[r²SCAN] CaRhSn2 in Cmcm: cell volume (16 atoms) = 355.4 Å³
[PBE] NiRu₃Os₂Ir₂ in Cmmm: cell volume (16 atoms) = 220.6 Å³
[r²SCAN] Ca3MgIn2 in Cmmm: cell volume = 347.8 Å³, number of atoms in the cell = 12
[PBEsol] HgO in P63mc (remark: doubtful: two programs disagree under PBEsol): cell volume (8 atoms) = 139.9 Å³, volume per atom = 17.49 Å³